PET-OMat-S (machine-learned potential) gives Mg<sub>6</sub>ZnO<sub>7</sub> (R-3m, no. 166) a volume of the unit cell (hexagonal axes, 42 atoms) of 408.4 Å³.
SCAN gives CaI<sub>2</sub> (calcium diiodide) (P-3m1, no. 164) a cell volume of 125.9 Å³ and a number of atoms in the cell of 3.
DFT-PBE gives CsCl-type PuRu (Pm-3m, no. 221) a conventional cell volume (2 atoms) of 38.76 Å³.
DFT (r2SCAN) predicts that TaW3 (Fm-3m) has a unit cell volume of 261.0 Å³ and a number of atoms in the cell of 16.
PET-OMAD-S (machine-learned potential) predicts that Al<sub>4</sub>PAs<sub>2</sub>Sb (Pmm2, no. 25) has a unit cell volume of 188.8 Å³, a number of atoms in the cell of 8 and a volume per atom of 23.60 Å³.
r²SCAN+D3(BJ) predicts that SrAl<sub>2</sub>ZrO<sub>6</sub> (P4/mmm, no. 123) has a cell volume of 99.09 Å³ and a number of formula units Z of 1.
vdW-DF-cx gives LaOs<sub>2</sub>Zn<sub>2</sub>C (P4/mmm, no. 123) a volume of the unit cell (6 atoms) of 94.02 Å³ and a volume per atom of 15.67 Å³.
DFT (LDA) predicts that NiAs-type nickel sulphide has a volume of the conventional unit cell (4 atoms) of 50.02 Å³ and a volume per atom of 12.50 Å³.
SCAN predicts that Zr<sub>4</sub>TaN<sub>4</sub> (I4/m, no. 87) has a volume of the unit cell (Z = 2) of 231.9 Å³ and a volume per atom of 12.88 Å³.
r²SCAN+rVV10 predicts that Li<sub>5</sub>AgBr<sub>6</sub> (P3m1, no. 156) has a cell volume (Z = 1) of 303.7 Å³ and a volume per atom of 25.31 Å³.
r²SCAN+D4 predicts that (POCl<sub>3</sub>)(PO<sub>2</sub>Cl<sub>3</sub>) (P1, no. 1) has a unit cell volume of 269.1 Å³ and a number of atoms in the cell of 11.
DFT (r2SCAN) predicts that Ni<sub>6</sub>SnTeSe (I4mm, no. 107) has a unit cell volume of 258.7 Å³ and a number of formula units Z of 2.